DFT results

Calculations on Ru(0001) on MgGa2O4(001) (spinel structure) with r2SCAN+rVV10 yield an equilibrium interfacial distance d_0 of 2.21 Å. Calculations on Sn (100) deposited on BaO-terminated BaSnO3 (001) with r2SCAN+rVV10 yield an equilibrium interfacial distance d_0 of 2.77 Å. Calculations on Sb (0001) deposited on baddeleyite-structured ZrO2 (001) with r2SCAN+rVV10 yield an equilibrium interfacial distance d_0 of 2.33 Å. With r2SCAN+rVV10, we obtain for TiN (001) deposited on zinc blende-structured BN (110) an equilibrium interfacial distance d_0 of 2.46 Å. Calculations on single-layer PdSe2 contacted by NbN (100) with r2SCAN+rVV10 (remark: the sheet didn't stay whole) yield a monolayer–substrate separation of 2.62 Å, a work function Φ of the contact of 3.20 eV and a vacuum level with the sheet relative to that without it of 1.69 eV. Calculations on TiAl (101) deposited on Ta-terminated tungsten carbide-structured TaN (10−11) with r2SCAN+rVV10 yield an equilibrium interfacial distance d_0 of 2.30 Å. Calculations on V (110) deposited on LaAlO3 (11−20) with r2SCAN+rVV10 yield an equilibrium interfacial distance d_0 of 1.41 Å. With r2SCAN+rVV10, we obtain for Pb (111) deposited on LaScO3 (001) an equilibrium interfacial distance d_0 of 2.56 Å. With r2SCAN+rVV10, we obtain for Sn (100) deposited on BaO (001) an equilibrium interfacial distance d_0 of 2.82 Å. Calculations on Ir (111) deposited on BAs (110) with r2SCAN+rVV10 yield an equilibrium interfacial distance d_0 of 1.79 Å. With r2SCAN+rVV10, we obtain for W (110) deposited on LaAlO3 (10−10) an equilibrium interfacial distance d_0 of 1.49 Å. Calculations on Mo (110) deposited on MgWO4 (010) with r2SCAN+rVV10 yield an equilibrium interfacial distance d_0 of 1.94 Å. With r2SCAN+rVV10, we obtain for single-layer MoSe2 contacted by TaN (100) a monolayer–substrate separation of 2.79 Å, a work function Φ of the contact of 3.14 eV and a vacuum level with the sheet relative to that without it of 1.17 eV. Calculations on Cu (001) deposited on MgSiN2 (010) with r2SCAN+rVV10 yield an equilibrium interfacial distance d_0 of 1.84 Å. With r2SCAN+rVV10, we obtain for TiN (001) deposited on CdF2 (110) an equilibrium interfacial distance d_0 of 1.96 Å. With r2SCAN+rVV10, we obtain for Cu (111) deposited on SrSnO3 (001) an equilibrium interfacial distance d_0 of 1.32 Å.